Computed values

Compound; Space group; System; Theory; Remark; Result
Pd2O2F3; C2/c; -; r²SCAN; -; "rms vibrational amplitude of palladium along a single axis at T = 298 K 0.070 Å; rms vibrational amplitude of oxygen along a single axis at T = 298 K 0.085 Å; rms vibrational amplitude of fluorine along a single axis at T = 298 K 0.100 Å"
ordered Hf0.75Zr0.25; Imm2; -; r²SCAN; -; worst-axis resistivity scaling figure of merit ρ0 × λ 15.5 ×10⁻¹⁶ Ω m²
Ca3Co2O7; Cc; -; r2SCAN+U; -; "relative change in magnetic moment per unit volumetric strain, (dM/M)/(dV/V) 1.07; incompressibility K 131 GPa"
K6BaO4; P63mc; -; r²SCAN; -; "electric field gradient Vzz at Ba 0.71 ×10²¹ V/m²; Ba-site field-gradient asymmetry parameter 0.00; magnitude of the Ba quadrupole coupling constant 4.03 MHz; frequency of the uppermost Ba NQR line 2.01 MHz"
La0.5Y0.5Al0.5Ga0.5O3/AgNbO3 heterostructure, strained to LSAT (001); -; -; a dielectric-dependent hybrid + SOC; -; "valence band step from AgNbO3 to La0.5Y0.5Al0.5Ga0.5O3 -1.215 eV; calculated band gap Eg of La0.5Y0.5Al0.5Ga0.5O3 7.044 eV; calculated band gap Eg of AgNbO3 2.043 eV"
Fr2SeF6; P-3m1; -; r²SCAN; -; "E_hull 0.0 meV per atom; D_calc 5.83 g/cm³; DFT+SOC formation energy -2.362 eV per atom"
Pt2S3; R-3m; -; r2SCAN+rVV10; -; average interband dielectric loss factor ε″ over the 800–2500 nm band 21
SrMg3SiN4; I4_1/a; point defect P_Si; r2SCAN with HSE06 band edges; -; "unpaired-spin count for q = +1 0.00; unpaired-spin count for q = 0 1; unpaired-spin count for q = -1 0.00"
ordered Mg0.25Hg0.75S; P-43m; point defect S_Hg; HSE06; -; "(0/+) CTL above the VBM 0.76 eV; (0/+) CTL below the CBM 0.61 eV"
La2Ge2Se; R-3m; -; PBEsol; -; lowest Γ-point phonon frequency excluding acoustic modes (imaginary reported as negative) 94.33 cm-1
Sr3NAt3; C2/m; -; r2SCAN+rVV10; -; "nearest-neighbour bond length d(Sr–N) 2.29 Å; nearest-neighbour bond length d(Sr–At) 3.43 Å"
Sr2Pd4Al5; Pnma; -; r²SCAN; metallic, and in good metals electrons carry most of the heat; "B/G 2.24; vl 4.92 km s⁻¹; transverse acoustic velocity 2.61 km s⁻¹; average sound velocity 2.91 km s⁻¹; Debye characteristic temperature 321 K; minimum lattice thermal conductivity κ_min 0.77 W/(m K)"
ordered BeS0.5Se0.5; I-42d; +1.6% uniaxial deformation along [100]; RS-DDH; -; calculated lowest direct band-gap energy E_dir 3.871 eV
Ag2HgSiSeTe3; Cm; -; r²SCAN; -; bulk modulus B0 35 GPa
Sr9Pb3N2; P-3m1; -; r²SCAN; -; total magnetic moment per atom 0.06 μ_B/atom
Y2Ru2Si; C2/c; -; r²SCAN; -; second-order elastic constant C46 9.6 GPa
Ta3Al; Cmcm; -; r²SCAN; -; density of states N(E) averaged over approximately EF ± 0.2 eV 0.443 states/eV per atom
BiIrCl6; C2; -; r2SCAN+rVV10; -; E_f -0.96 eV per atom
CaCdFeTaO6; R3; -; a switching path (energies and Berry phases in r2SCAN+U); -; theoretical polarization switching field 1.0 MV/cm
CoAs2; P2_1/c; -; r²SCAN; -; "√⟨u_a²⟩ of Co at 298 K 0.057 Å; r.m.s. amplitude of vibration of cobalt parallel to the b axis at 298 K 0.055 Å; Co c-axis RMS displacement at 298 K 0.057 Å; √⟨u_a²⟩ of As at 298 K 0.062 Å; r.m.s. amplitude of vibration of arsenic parallel to the b axis at 298 K 0.059 Å; As c-axis RMS displacement at 298 K 0.062 Å"
CaCrP2O7; P-1; at 600 K; r2SCAN+U; -; "a-axis lattice thermal conductivity of a single 100 nm grain 1.9 W/(m K); single-grain lattice thermal conductivity κl (b axis, 100 nm grain) 2.5 W/(m K); lattice thermal conductivity along the c axis within a single 100 nm grain 1.6 W/(m K)"
Pd13Al2; C2/m; -; PBEsol; -; volume per atom 14.4 Å3/atom
Rb2NpS3; C2/m; -; r2SCAN+rVV10; -; E(VB) − E(VB−1) in the spin channel of the valence-band maximum 0.00 eV
shandite (Ni3Pb2S2); -; -; r²SCAN; -; "second-order elastic constant C11 94.8 GPa; second-order elastic constant C12 53.6 GPa; second-order elastic constant C13 53.0 GPa; second-order elastic constant C33 113 GPa; second-order elastic constant C44 37.1 GPa; second-order elastic constant C14 -3.1 GPa"